DFT results

## cubic In2O3, F_{i}-Va_{In}
HSE06 results
remark: v_In–F_i(-2) can rearrange into a lower defect; the host may rearrange around v_In–F_i(-2); v_In–F_i can rearrange into a lower defect
defect magnetic moment μ in the q = -2 state: 0 μ_B

## Ni4MnSi [C2/m, monoclinic]
r²SCAN results
elastic stiffness C46: -6.1 GPa

## C13H18N4O3 [C2/c, monoclinic]
r²SCAN+rVV10 results
average volume per atom: 8.7 Å3/atom

## orthorhombic Sr3As4(110) grown on cubic BaSnO3(100)
r²SCAN+rVV10 results
work of separation W_sep: 1.89 J/m2
shortest distance across the interface: 2.54 angstrom
interfacial dipole shift: -0.868 eV

## Hg3ZnSTe3 [R3m], +1.2% biaxial strain in the (11-20) plane
GGA-PBEsol results
lowest optical phonon frequency at Γ (imaginary shown as negative): 15.06 cm-1

## KAgSe [P4/nmm], (100) surface, ending in half a plane of KAgSe over KAgSe, from the bulk band edges
HSE06 results
surface ionization energy: 4.42 eV

## SnInSr [P-6m2, hexagonal]
r²SCAN results
imaginary part of the interband dielectric function at 0.5 eV: 2.3
imaginary part of the interband dielectric function at 0.75 eV: 26
imaginary part of the interband dielectric function at 1 eV: 15
imaginary part of the interband dielectric function at 1.25 eV: 12
imaginary part of the interband dielectric function at 1.5 eV: 11
imaginary part of the interband dielectric function at 2 eV: 19

## GeSbTe3 [R3m]
r²SCAN results
Δ_SC: 0.11 meV
λ_L: 68 nm
coherence length ξ: 680 nm
renormalized Sommerfeld coefficient γ_0(1 + λ_ep): 8.7 mJ/(K² mol of formula units)
total DOS at the Fermi level (both spins): 0.48 per eV per atom
plasma frequency: 3.6 eV

## Sn2Si3C4Ge [P3m1, trigonal]
GGA-PBEsol results
enthalpy of formation: 0.46 eV per atom

## OsPbO4 [Cmcm, orthorhombic]
HSE06 results
calculated band gap with SOC: 0.00 eV

## InAuCa [P-62m, hexagonal]
r²SCAN results
bulk modulus K: 63 GPa

## Ca3BiO3Cl3 [Pnma]
r²SCAN results
frequency of the most intense IR-active phonon: 518 cm-1
infrared intensity I_IR of the strongest IR-active phonon: 668 km/mol
IR intensity summed over all modes: 4576 km/mol
maximum polar-mode LO frequency ω_LO: 620 cm-1